Computed values

formula & space group & system & theory & result & lab value \\
\hline
SbBO$_{3}$ & P2$_{1}$/c, monoclinic & - & a learned potential, harmonic, on a structure that the potential relaxed and DFT didn't & edge ratio ν$_{high}$/ν$_{low}$ of the lowest-lying vibrational band gap predicted by an ML potential (1 for a gapless spectrum) 1.11; MLIP zero-point energy E$_{ZPE}$ 95.9 meV atom⁻¹; vibrational entropy at 298 K from a machine-learning potential 92.5 J/(mol K) & - \\
indium(III) nitride (InN) & Cmc2$_{1}$, orthorhombic & - & GGA-PBEsol & mean linear thermal expansivity at 300 K 3.644 ppm/K; Grüneisen γ(300 K) 0.703; Cp (300 K) 39.32 J/(mol K); entropy at 298.15 K 46.02 J/(mol K) & InN (P63mc): standard entropy 10.4 cal/(mol K) (298.15 K); InN (wurtzite, P63mc): linear thermal expansion coefficient 3.8 10⁻⁶/K (298 K), heat capacity 41.8 J/(mol K) (300 K) \\
Rb$_{2}$PdC$_{2}$ & P$\bar{3}$m1, trigonal & - & GGA-PBEsol & entropy at 298.15 K 187.25 J/(mol K) & - \\
FeSi-type osmium monosilicide (OsSi) & P2$_{1}$3, cubic & - & PET-OMAD-S (machine-learned potential) & minimum optical phonon frequency ω$_{min}$ at the Γ point (imaginary modes negative) 105.8 1/cm; mean linear thermal expansivity at 300 K 4.432 ppm/K; Grüneisen γ(300 K) 0.983; Cp (300 K) 43.70 J/(mol K); entropy at 298.15 K 52.42 J/(mol K) & - \\
LaZn & Pm$\bar{3}$m, cubic & - & GGA-PBEsol & mean linear thermal expansivity at 300 K 11.26 ppm/K; Cp (300 K) 50.94 J/(mol K); entropy at 298.15 K 95.90 J/(mol K) & - \\
TiInN$_{2}$ & P4/mmm, tetragonal & - & GGA-PBEsol & mean linear thermal expansivity at 300 K 12.37 ppm/K; Grüneisen γ(300 K) 2.547; Cp (300 K) 85.48 J/(mol K); entropy at 298.15 K 89.52 J/(mol K) & - \\
NaCoC₂O₆ & R3̄ & - & PBEsol, harmonic & ratio of upper to lower edge frequency of the lowest phonon band gap (PBEsol, 1 if no gap) 1.42; zero-point vibrational energy calculated with PBEsol 107.6 meV atom⁻¹; vibrational entropy at 298 K (PBEsol) 137 J/(mol K) & - \\
CuAu-I Al$_{0.5}$Ga$_{0.5}$As & - & - & PET-OMAD-S (machine-learned potential) & mean linear thermal expansivity at 300 K 4.959 ppm/K; Grüneisen γ(300 K) 0.586; Cp (300 K) 45.62 J/(mol K); entropy at 298.15 K 61.96 J/(mol K) & - \\
ordered Cd$_{0.5}$Zn$_{0.5}$Te & R3m, rhombohedral & - & GGA-PBEsol & minimum optical phonon frequency ω$_{min}$ at the Γ point (imaginary modes negative) 33.41 1/cm; mean linear thermal expansivity at 300 K 7.360 ppm/K; Grüneisen γ(300 K) 0.763; Cp (300 K) 48.68 J/(mol K); entropy at 298.15 K 88.36 J/(mol K) & - \\
LiPtH$_{2}$ & P4/mmm, tetragonal & element: H & PBEsol, harmonic, at constant volume & vibrational heat capacity at 298 K from PBEsol harmonic phonon calculations 65.6 J/(mol K) & - \\
ordered Mg$_{0.5}$Zn$_{0.5}$Se & P3m1, trigonal & - & GGA-PBEsol & Cp (300 K) 46.76 J/(mol K); entropy at 298.15 K 70.56 J/(mol K); n$_{avg}$ (long-wavelength limit, mean over directions) 2.445 & - \\
Sm$_{3}$InC & Pm$\bar{3}$m, cubic & - & PBEsol, quasi-harmonic to first order, at constant pressure & isobaric heat capacity C$_{p}$ at 300 K (PBEsol) 119.5 J/(mol K) & - \\
rocksalt lithium fluoride (LiF) & - & - & r2SCAN, harmonic, at constant volume & harmonic phonon specific heat C$_{ph}$ at 298 K using the r2SCAN functional 39.8 J/(mol K) & heat capacity 41.815 J/(mol K) (single crystal, 298.15 K) \\
zincblende tin monocarbide (SnC) & - & - & GGA-PBEsol & mean linear thermal expansivity at 300 K 4.121 ppm/K; Grüneisen γ(300 K) 0.866; Cp (300 K) 37.04 J/(mol K); entropy at 298.15 K 40.32 J/(mol K) & - \\
Y2Hg3Pb3 & Pmmm & - & PBEsol, quasi-harmonic to first order, at constant pressure, with the electrons' part, if any & isobaric heat capacity C$_{p}$ at 300 K (PBEsol) 208.0 J/(mol K) & - \\
Mg3ZnS4 & P-43m & - & PET-OMAD-S (machine-learned potential) & mean linear thermal expansivity at 300 K 4.882 ppm/K; Grüneisen γ(300 K) 0.522; Cp (300 K) 177.52 J/(mol K); entropy at 298.15 K 218.56 J/(mol K) & - \\
rocksalt potassium bromide (KBr) & Fm$\bar{3}$m, cubic & - & GGA-PBEsol & mean linear thermal expansivity at 300 K 39.66 ppm/K; Grüneisen γ(300 K) 1.597; Cp (300 K) 51.84 J/(mol K); entropy at 298.15 K 96.30 J/(mol K) & linear thermal expansion coefficient 43 10⁻⁶/K (cubic, single crystal), Grüneisen parameter 1.49 (high-temperature limit, thermal expansion data), heat capacity 52.3 J/(mol K) (298 K), standard entropy 95.9 J/(mol K) (298 K) \\
D022-TiGa$_{3}$ & I4/mmm, tetragonal & - & PET-OMAD-S (machine-learned potential) & entropy at 298.15 K 132.20 J/(mol K) & - \\
Li$_{10}$Sc$_{3}$TeBr$_{17}$ & I$\bar{4}$c2, tetragonal & - & r2SCAN, harmonic, at constant volume & harmonic phonon specific heat C$_{ph}$ at 298 K using the r2SCAN functional 735 J/(mol K) & - \\
thorium nitride chloride (ThNCl) & P4/nmm, tetragonal & element: Th & PBEsol, harmonic & ratio of upper to lower edge frequency of the lowest phonon band gap (PBEsol, 1 if no gap) 1.58; zero-point vibrational energy calculated with PBEsol 47.3 meV atom⁻¹; vibrational entropy at 298 K (PBEsol) 84.6 J/(mol K); vibrational heat capacity at 298 K from PBEsol harmonic phonon calculations 63.9 J/(mol K); mean vibration frequency ⟨ω⟩ of thorium atoms with the PBEsol functional 125 1/cm; PBEsol rms displacement of Th along one axis at 298 K 0.065 Å & - \\
In$_{2}$PN & R3m, rhombohedral & - & GGA-PBEsol & minimum optical phonon frequency ω$_{min}$ at the Γ point (imaginary modes negative) 60.04 1/cm; mean linear thermal expansivity at 300 K 5.273 ppm/K; in-plane (⊥ c) coefficient of linear thermal expansion at 300 K 5.935 ppm/K; linear thermal expansion coefficient parallel to the c axis at 300 K 3.948 ppm/K; Grüneisen γ(300 K) 0.760; Cp (300 K) 87.16 J/(mol K) & - \\
O3-NaRhO$_{2}$ & - & - & PET-OMAD-S (machine-learned potential) & minimum optical phonon frequency ω$_{min}$ at the Γ point (imaginary modes negative) 172.6 1/cm; mean linear thermal expansivity at 300 K 14.97 ppm/K; Grüneisen γ(300 K) 1.745; Cp (300 K) 80.20 J/(mol K); entropy at 298.15 K 72.32 J/(mol K) & - \\
HgFe$_{2}$NbO$_{6}$ & P$\bar{1}$, triclinic & - & PET-OMat, harmonic (on a structure that the potential relaxed and DFT didn't) & edge ratio ν$_{high}$/ν$_{low}$ of the lowest-lying vibrational band gap predicted by an ML potential (1 for a gapless spectrum) 1.05; MLIP zero-point energy E$_{ZPE}$ 60.5 meV atom⁻¹; vibrational entropy at 298 K from a machine-learning potential 229 J/(mol K); harmonic heat capacity at 298 K by a learned potential 198 J/(mol K) & - \\
Ta$_{2}$VN$_{3}$ & P$\bar{6}$m2, hexagonal & - & PET-OMAD-S (machine-learned potential) & minimum optical phonon frequency ω$_{min}$ at the Γ point (imaginary modes negative) 120.6 1/cm; mean linear thermal expansivity at 300 K 5.572 ppm/K; in-plane (⊥ c) coefficient of linear thermal expansion at 300 K 5.324 ppm/K; linear thermal expansion coefficient parallel to the c axis at 300 K 6.067 ppm/K; Grüneisen γ(300 K) 1.695; Cp (300 K) 112.14 J/(mol K) & - \\